Computed values

DFT (r2SCAN) run on PdBa4Sb2 in I-42d finished: cell volume V = 1107 Å³, number of formula units Z = 4, volume per atom = 39.52 Å³
r2SCAN+D3(BJ) run on BaAs2O4 in R-3m finished: cell volume V (hexagonal axes, Z = 3) = 352.9 Å³, volume per atom = 16.81 Å³
MACE-MPA-0 (machine-learned potential) run on Ti2ZrBa3O9 in Pmm2 finished: cell volume V (Z = 1) = 212.7 Å³, volume per atom = 14.18 Å³
hybrid DFT (HSE06) run on AlIn2La6Ge in F222 finished: cell volume V (40 atoms) = 1225 Å³, volume per atom = 30.63 Å³
PET-OMat-S (machine-learned potential) run on Ga3Y4In in P4/mmm finished: cell volume V = 190.8 Å³, number of formula units Z = 1, volume per atom = 23.85 Å³
DFT (r2SCAN) run on Li4Cs4Te3S in I4mm finished: cell volume V = 802.3 Å³, number of atoms in the cell = 24
MACE-MPA-0 (machine-learned potential) run on Sn2GeSiO8 in I-4 finished: cell volume V = 249.9 Å³, number of formula units Z = 2
DFT (r2SCAN) run on Au2In3Sn in Pn-3m finished: cell volume V (12 atoms) = 288.5 Å³, volume per atom = 24.04 Å³
DFT (PBE) run on wurtzite gallium antimonide finished: cell volume V (4 atoms) = 119.7 Å³
DFT (r2SCAN) run on Mg2AgGaS4 in I-42m finished: cell volume V = 352.5 Å³, number of formula units Z = 2
r2SCAN+rVV10 run on Pd2Se3 in Cmcm finished: cell volume V = 454.8 Å³, number of formula units Z = 4
DFT (r2SCAN) run on Zn2CuGeSe4 in I-42m finished: cell volume V (Z = 2) = 372.0 Å³
MACE-MPA-0 (machine-learned potential) run on lanthanum chromite in Imma finished: cell volume V = 246.2 Å³, number of atoms in the cell = 20
DFT (r2SCAN) run on MgZn4S2Se3 in R3m finished: cell volume V (hexagonal axes) = 662.8 Å³, number of formula units Z = 3, volume per atom = 22.09 Å³
DFT (r2SCAN) run on In2Cu2S3Te in C2 finished: cell volume V = 371.8 Å³, number of formula units Z = 2
PBE0+SOC run on BaWS4 in I41/a finished: cell volume V = 694.3 Å³, number of atoms in the cell = 24, volume per atom = 28.93 Å³
DFT (r2SCAN) run on Sn2Pb2SSe3 in C2/m finished: cell volume V (16 atoms) = 443.4 Å³
PET-OMAD-S (machine-learned potential) run on TaNb2Ge2 in P4/mbm finished: cell volume V = 162.8 Å³, number of atoms in the cell = 10
rev-vdW-DF2 run on H4NBr phase III finished: cell volume V = 133.3 Å³, number of formula units Z = 2, volume per atom = 11.11 Å³
DFT (r2SCAN) run on La3CBi in Pm-3m finished: cell volume V = 142.6 Å³, number of atoms in the cell = 5, volume per atom = 28.52 Å³
PET-OMat-S (machine-learned potential) run on Ti2ZrHf3N6 in P4/mmm finished: cell volume V = 134.0 Å³, number of formula units Z = 1
EAM (force field) run on AgNi3 in Pm-3m finished: cell volume V = 51.38 Å³, number of atoms in the cell = 4
DFT (PBE) run on PbSiGe2 in R3m finished: cell volume V (hexagonal axes, Z = 3) = 327.2 Å³, volume per atom = 27.27 Å³
hybrid DFT (HSE06) run on MgC2 in P42/mnm finished: cell volume V = 76.35 Å³, number of atoms in the cell = 6, volume per atom = 12.73 Å³